First-principles data

According to PBE0, interstitial O next to interstitial O in α-Al2O3 (R-3c) (remark: O_i–O_i(-4) may not be converged) has an E(-2/-4) - E_VBM of 5.00 eV. At the r2SCAN+rVV10 level, GaCd₂CuSe₄ (No. 121) shows a percentage lattice strain Δa/a at 1% volume dilatation of 0.37 and a percentage change in lattice constant c for a volume change of 1% of 0.26. At the r2SCAN level, Ag₂PF₆ (No. 15) shows a principal component of the electric field gradient at the silver site of -5.52 ×10²¹ V/m², a principal component of the electric field gradient at the phosphorus site of -0.38 ×10²¹ V/m² and an EFG asymmetry parameter η at the P site of 0.27. At the r2SCAN level, CaAg3Au2 (C2/m) shows an ε″ (interband, 0.5 eV) of 84, an ε″ (interband, 0.75 eV) of 62, an ε″ (interband, 1 eV) of 40, an ε″ (interband, 1.25 eV) of 25, an ε″ (interband, 1.5 eV) of 19 and an ε″ (interband, 2 eV) of 9.5. According to r2SCAN, CuCo₄Hf₅ (No. 123) has a modulus of rigidity (G) of 76.6 GPa, a Young modulus of 196 GPa, a Poisson ratio of 0.28, a mass per unit volume of 12.3 g/cm3, a bulk modulus −V(∂P/∂V) of 147 GPa and a universal anisotropic index of 0.02. At the PBEsol level, InBiAs₂ (No. 160) shows an a-axis lattice constant of 3.983 Å, a c-axis lattice parameter of 21.40 Å, a mass per unit volume of 8.026 g/cm3, a nearest-neighbor distance averaged over all atoms of 2.857 Å and a mean bond length at the As site for 6-fold coordination of 2.912 Å. At the r2SCAN+U shifted to the HSE06 gap level, U₂Lu₃O₁₀ (No. 12) shows an ideal solar cell efficiency η (thickness L = 0.5 μm, direct absorption) of 22.0 %. At the r2SCAN with spin–orbit coupling level, electron carriers in SbAsTe₃ (No. 12) (remark: The undoped crystal's own electrons and holes change the coefficient by 10 μV/K or more up to 10¹⁸ per cm³ at 300 K, up to 10¹⁹ at 600 K and up to 10²⁰ at 900 K, and the second set's often at heavier doping and lower temperature too. Those values hang on the gap, and on giving electrons and holes the same relaxation time. r2SCAN usually makes a gap too narrow. HSE06 gives these bands a gap of 0.35 eV) shows a S at carrier concentration 1e+18 cm⁻³ and T = 600 K of -65 uV/K, a S at carrier concentration 1e+19 cm⁻³ and T = 600 K of -186 uV/K, a S at carrier concentration 1e+20 cm⁻³ and T = 600 K of -166 uV/K and a S at carrier concentration 1e+21 cm⁻³ and T = 600 K of -54 uV/K. According to r2SCAN, Cu₂Ba₄O₇ (No. 14) has a band gap pressure coefficient of 7.9 meV/GPa, a calculated hydrostatic deformation potential of the gap (dE_g/dlnV) of -0.70 eV, a calculated volume deformation potential of the minimum direct band gap of -1.04 eV and a bulk modulus −V(∂P/∂V) of 88.8 GPa. According to r2SCAN+rVV10 shifted to the HSE06 gap, Rb4CuAgP2 (C2/m) has a long-wavelength limit of the optical refractive index n_∞ of 2.44, an electronic part of the relative permittivity (ε_el) of 5.94, an index of refraction at 589 nm of 2.87, a long-wavelength birefringence of 0.358, a birefringence Δn at 589 nm of 0.704 and a direct-transition absorption onset at α = 1 × 10⁴ cm⁻¹ of 2.24 eV. At the r2SCAN+rVV10 level, gallium antimonate (No. 18) shows a total magnetic moment per atom of 0.0 Bohr magnetons per atom. At the HSE12s level, Zn₁₇La₂ (No. 166) shows a near-Fermi-level density of states (DOS, window half-width ≈ 0.4 eV) of 0.220 states/eV per atom. According to ensemble Monte Carlo (on r2SCAN's valleys corrected by HSE06, with an input set by hand), InGeO3 (P-31m) (bands: hse06, direction: fastest, kelvin: 300, field: 100, length: 50, height: 0.43) (remark: with an input chosen by hand) has a maximum of the electron velocity–field curve of 2.08 10⁷ cm/s, an electric field to reach 90% of the maximum electron drift velocity of 130 kV/cm, an electron peak-velocity field of 180 kV/cm, an electron drift velocity reduction from E_peak to 2E_peak of 47 %, a drift velocity of electrons in an electric field of 100 kV/cm of 1.69 10⁷ cm/s and an average electron energy at 100 kV/cm of 0.069 eV. According to r2SCAN, GaHfPd₂ (No. 59) has a Fermi-level density of states of 0.58 per eV per atom. At the PBEsol level, Ag₃K₂RbSb₂ (No. 166) shows an elastic-constant Debye temperature T_D of 164.3 K. At the r2SCAN+rVV10 level, GaInZnTe₂S₂ (No. 5) shows an effective mass of electrons of 0.26 m0. At the r2SCAN shifted to the HSE06 gap with spin–orbit coupling level, AlBiTeCl₄ (No. 82) shows a calculated excess of the optical onset over the energy gap of 0.78 eV, a direct-transition absorption onset at α = 10 × 10⁴ cm⁻¹ of 2.87 eV, an α at 589 nm (direct transitions only) of 0.024 per μm and an ideal solar cell efficiency η (thickness L = 0.5 μm, direct absorption) of 12.2 %. At the PET-OMat-S (machine-learned potential) level, TaZr₄N₄ (No. 87) shows an average volume per atom of 13 Å³ per atom. At the r2SCAN+rVV10 level, C₁₄H₉ClN₂ (No. 4) shows a m_e* (DOS) of 7.9 m0, an effective conduction band density of states (300 K) of 5.6e+20 per cm³, an energy of the next conduction band above the lowest one of 0.02 eV, a hole effective mass m_h* of 5.7 m0, a density-of-states mass m_d* for holes of 11 m0 and a hole effective density of states (Nv) at 300 K of 9.2e+20 per cm³. At the r2SCAN level, W-Si glass (40 at.% Si, balance W) (remark: a learned potential made the glass; this method failed its lab check) shows a thermal conductivity at 600 K of 8.31 W/(m·K). At the r2SCAN+rVV10 level, C₀.₅₄Si₀.₂₂N₀.₁₄O₀.₁ glass (mass density 2.592 g cm⁻³) (remark: a learned potential made the glass; this method failed its lab check; its conductivities tend to be low) shows a thermal conductivity at 600 K from Allen-Feldman theory of 1.67 W/(m·K). At the r2SCAN+U level, VZrO₄ (No. 14) shows a m_e* (DOS) of 2.4 m0, an effective conduction band density of states (300 K) of 9.6e+19 per cm³, an energy offset of the next same-spin conduction band of 0.32 eV, a hole effective mass m_h* of 10 m0, a density-of-states mass m_d* for holes of 26 m0 and a hole effective density of states (Nv) at 300 K of 3.4e+21 per cm³. At the r2SCAN level, Hf4AlC3 (P63/mmc) shows an average Bader charge of Hf of 1.83 e, an average Bader charge of Al of -0.91 e and an average Bader charge of C of -2.14 e. According to r2SCAN, Ca5LaGe3 (Imm2) has a formation energy from the elements of -0.7 eV atom⁻¹.